First-principles data

Compound, Symmetry, Theory, Unit cell volume (Z = 4) [Å³], Volume per atom [Å³]
half-Heusler ScPdBi, F-43m, r²SCAN, 270.7, 22.56